First-principles data

Within r²SCAN+rVV10, the (001) surface of AgCoTe4 [C2/m] (ending in Ag over Te) is found to have a work function of 3.7 eV. The (0001) face of Pd5Zn2In2 [P-3m1] was studied in r²SCAN, where its work function equals 4.4 eV. Within r²SCAN, the (10-12) face of Sc5Ge3 [P63/mcm] is found to have a work function of 3.7 eV. Measurements on TaAl3 (phase not stated) find a work function of 3 eV (1500 K, approximate). The (112) surface of D022 TaAl3 [I4/mmm] (ending in TaAl3 over TaAl3) was studied in r²SCAN, where its work function equals 4.4 eV. The (110) face of stannite Cu2CdSnS4 (Cu2S2-terminated, with CdSnS2 beneath) was studied in r²SCAN, where its work function equals 5.7 eV. The (001) face of MnP-type FeAs [Pnma] (8.9 Å film) was studied in r²SCAN (remark: not the ground state; doubtful), where its work function equals 4.9 eV. Within HISS, a thin film exposing the (0001) face of Ta2Nb5 (about 13 Å thick ({111} on the underlying cubic axes), with V for the outermost Ta) (remark: doubtful: the result may owe much to the strain of another method's geometry) is found to have a work function of 4.1 eV. The (001) surface of CrMnIr2 [P4/mmm] (ending in CrMn over 2 Ir) was studied in r²SCAN, where its work function equals 4.3 eV. The (110) face of CuMnHfSe4 [Imma] (terminated by MnHfSe3.5 (out of MnHfSe4), with Cu beneath) was studied in r²SCAN, where its work function equals 5.2 eV. The (101) surface of LaTa2Fe3 [P4/mmm] (11.6 Å film) was studied in HSE, where its work function equals 3.4 eV. The (110) face of MgPtCuIn [F-43m] (9.0 Å film) was studied in r²SCAN+SOC (remark: doubtful), where its work function equals 4.1 eV.